First-principles data

| Formula | Symmetry | Case | Theory | Remark | Result |
|---|---|---|---|---|---|
| Mo₃MgS₄ | P1̄ | phosphorus atom occupying a sulfur lattice site (PS), Wyckoff 2i, x = 0.29, y = 0.36, z = 0.64, growth conditions giving the defect its lowest formation energy | r²SCAN with HSE06 band edges | further charges may be stable | defect formation energy at the valence band maximum (q = -1) 2.06 eV |
| TiFeSbO₆ | P3̄1c | - | hybrid DFT (HSE06) | - | largest unsigned sphere-projected magnetic moment among iron sites 4.14 μB |
| NaPd7CdTlB2 | Pmma | - | DFT (r2SCAN) | - | theoretical band gap 0.0 eV |
| Ca2ScMoO6 | P21/c | - | r²SCAN+U | - | hole effective mass at 9° from the c* axis 1.9 m0; effective hole mass parallel to b 2.4 m0; hole eff. mass (9° from a) 6.3 m0 |
| Ru₂Ba₃NaO₉ | P6₃/mmc | antimony atom occupying a ruthenium lattice site (SbRu), substituted fraction x = 1/4 | DFT (r2SCAN) | not the ground state | unit-cell edge length a 5.900 Å; cell parameter along the c axis 14.58 Å; mean dopant–neighbour distance over the 6 closest atoms 1.996 Å; ΔV_atom/V_atom 1.744 % |
| Ni₂P (dinickel phosphide) | I4/mcm | - | hybrid DFT (HSE06) | - | DOS within ~0.4 eV of E_F 0.403 states/eV per atom |
| Lu₂Ba₃O₆ | I4/mmm | O 1s core level | hybrid DFT (HSE06) | - | binding energy relative to the valence band maximum 526.11 eV |
| SrCuO2 | Cmcm | - | r²SCAN+U | - | volume 14 A^3/atom |
| Zn₄Pb₃Te₇ | Cm | - | PET-OMAD-S (machine-learned potential) | - | volume 34 A^3/atom |
| GaCoTlF₆ | C2 | - | r²SCAN+U | - | Ga 4s electron count per atom (filled states) 0.4; centroid of the occupied Ga 4s PDOS (E_VBM = 0) -6.97 eV; Ga 4p electron count per atom (filled states) 0.6; centroid of the occupied Ga 4p PDOS (E_VBM = 0) -5.04 eV; F 2p electron count per atom (filled states) 5.6; centroid of the occupied F 2p PDOS (E_VBM = 0) -3.84 eV |
| MoGdO₄ (110) | I4₁/amd | terminated by a half layer of O over a half layer of GdMo, a half layer of O and 2 O | r²SCAN+U | - | direction-averaged surface stress (tensile positive) 1.8 N/m |
| AgPt₃B | Imm2 | - | DFT (r2SCAN) | - | PDOS(E_F) of platinum 5d orbitals per eV per atom of Pt 0.31; PDOS(E_F) of silver 4d orbitals per eV per atom of Ag 0.046; PDOS(E_F) of boron 2p orbitals per eV per atom of B 0.17 |
| Pt₃IrLa₂Sb₄ | P4̄m2 | - | DFT (r2SCAN) | - | imaginary part of the dielectric constant due to interband transitions at 3 eV 11; imaginary part of the dielectric constant due to interband transitions at 5 eV 8.7 |
| Fe₂WV₃ | P4/mmm | - | DFT (r2SCAN) | - | reflectivity (450 nm) 55 %; reflectivity (550 nm) 56 %; reflectivity (633 nm) 57 %; reflectivity (650 nm) 57 % |
| WTi₃Si₈ | C222 | neutral silicon-site vacancy (VSi) (next to 5 Si, 3 Ti and 2 W), 24 atoms per supercell | HSE12s+SOC | - | DOS within ~0.4 eV of E_F 0.319 states/eV per atom |
| ZnSnSeTe | Cm | neutral zinc-site vacancy (VZn), 36-atom supercell, referenced to the pure elements | r²SCAN+rVV10 | - | formation energy E_f 1.3 eV |
| AuRb₄OI | Cmcm | - | r²SCAN+rVV10 | - | electric field gradient (EFG) V_zz at oxygen nuclei 1.17 ×10²¹ V/m²; η_Q(O) 0.10; absolute value of the nuclear quadrupole coupling constant of oxygen 0.722 MHz; position of the highest-frequency peak in the oxygen NQR spectrum 0.216 MHz; electric field gradient (EFG) V_zz at iodine nuclei -3.50 ×10²¹ V/m²; η_Q(I) 0.23 |
| NiFe₂Mn₂ | I4mm | ε_[001] = +0.5%, uniaxial | DFT (PBEsol) | doubtful | minimum optical phonon frequency ω_min at the Γ point (imaginary modes negative) 120.9 1/cm |
| T-yttrium orthotantalate | I4₁/a | - | DFT (r2SCAN) | - | hydrostatic pressure coefficient of the energy gap 1.0 meV/GPa; theoretical derivative of the band gap with respect to ln V -0.14 eV; theoretical change in the smallest direct energy gap per unit volumetric strain -1.10 eV; K 138 GPa |
| CuK₄Sb₃ | P1̄ | - | DFT (r2SCAN) | - | ΔE_f -0.5 eV per atom |
| VN deposited on InGaAs₂ (001) | - | - | r²SCAN with HSE06 band edges | this method failed a lab check: a barrier's change between two contacts on one III–V crystal; this method failed a lab check: a barrier's change between two nitrides or other such compounds on Si or Ge | φ_Bn -0.01 eV; φ_Bp 0.53 eV |
| CdBe₄SSe₄ | Imm2 | - | PBEsol+D3(BJ) | - | electron effective mass m* 0.25 m0 |
| ScFeLi₂O₄ | Imma | - | r²SCAN+U | - | splitting between the top valence band and the next same-spin band 0.12 eV |
| 1T-chromium ditelluride | - | - | BEEF-vdW | - | volume 27 A^3/atom |